Ba3Si2B6O16 in P-1, Be on B's site, site 2i at 0.32 0.76 0.3 by r2SCAN with HSE06 band edges -> ZPL energy for electron capture by the 0 charge state 6.17 eV, Franck–Condon shift for electron capture at charge 0 1.10 eV, mean energy of the phonons coupled to electron capture by a center of charge 0 92 meV, lower bound on the electron–phonon coupling strength (Huang–Rhys S) for electron capture at defect charge 0 12.1, classical barrier for nonradiative electron capture in the 0 charge state 5.82 eV, luminescence band maximum for radiative capture of an electron by the defect with charge 0 5.07 eV
wurtzite cadmium(II) selenide, As substituting for Se (AsSe) by r2SCAN+rVV10 with HSE06 band edges -> ZPL energy for electron capture by the 0 charge state 0.95 eV, Franck–Condon shift for electron capture at charge 0 0.18 eV, mean energy of the phonons coupled to electron capture by a center of charge 0 19 meV, lower bound on the electron–phonon coupling strength (Huang–Rhys S) for electron capture at defect charge 0 9.4, classical barrier for nonradiative electron capture in the 0 charge state 0.80 eV, luminescence band maximum for radiative capture of an electron by the defect with charge 0 0.76 eV